Simulation summary

At the r²SCAN+rVV10 level, LaBiOS2 [R-3m] shows a magnetic moment of 0.00 μB per formula unit. According to r²SCAN+rVV10, LaSbYb [I4/mmm] has a magnetic moment of 0.00 μB per formula unit. According to r2SCAN, CaPd$_{6}$Y [P4/mmm] has a magnetic moment of 0.00 μB per formula unit. At the HSE06 level, Sc2TiInO [P4/mmm] (remark: another spin order may be lower) shows a magnetic moment of 1.68 μB per formula unit. At the r2SCAN level, ScTl [P4/mmm] shows a magnetic moment of 0.00 μB per formula unit. According to r2SCAN, AlIrNiSc [F-43m] has a magnetic moment of 0.25 μB per formula unit. At the PBEsol level, Al$_{6}$Co$_{2}$Ir$_{3}$Ni [Pm] shows a magnetic moment of 0.25 μB per formula unit. According to PBEsol, tetragonal perovskite potassium chromium trifluoride (remark: other calculations of this phase find no net moment) has a magnetic moment of 4.0 μB per formula unit. According to r2SCAN, AgRhSc$_{6}$ [I4/mmm] has a magnetic moment of 0.00 μB per formula unit. At the r²SCAN+rVV10 level, ScV3O9 [C2/c] shows a magnetic moment of 0.00 μB per formula unit. At the r2SCAN level, Fe$_{5}$PdPt$_{2}$ [I4/mmm] (remark: another spin order may be lower) shows a magnetic moment of 16.45 μB per formula unit. At the PBE level, UTc2Ga [P63/mmc] shows a magnetic moment of 0.00 μB per formula unit. At the PBE level, CdMnTe$_{2}$ [I-42d] (remark: not the ground state) shows a magnetic moment of 5.0 μB per formula unit. According to r2SCAN, HLi$_{3}$O$_{5}$W [P1] has a magnetic moment of 0.00 μB per formula unit. At the r2SCAN level, CsLi2F3 [P4/mmm] shows a magnetic moment of 0.00 μB per formula unit. According to r2SCAN, As$_{2}$CoZr [P4/nmm] has a magnetic moment of 0.00 μB per formula unit. At the r2SCAN level, HgPbSc [F-43m] shows a magnetic moment of 0.00 μB per formula unit. According to PBE, Li4TeI2 [P-42m] has a magnetic moment of 0.00 μB per formula unit. At the r2SCAN level, Al$_{2}$SZr$_{4}$ [C2/m] shows a magnetic moment of 0.00 μB per formula unit. According to HSE06, Al$_{4}$Ir$_{2}$Mn [R-3m] has a magnetic moment of 3.41 μB per formula unit. According to PBEsol, Ni$_{2}$NpSn$_{2}$ [I4/mmm] has a magnetic moment of 0.00 μB per formula unit. At the r2SCAN level, ReZr$_{5}$ [C2/m] shows a magnetic moment of 0.00 μB per formula unit. According to r2SCAN, Au$_{7}$BiCr [Pm] has a magnetic moment of 0.01 μB per formula unit. According to r²SCAN+rVV10, Au$_{2}$KSb$_{2}$Sr [P-3m1] has a magnetic moment of 0.00 μB per formula unit.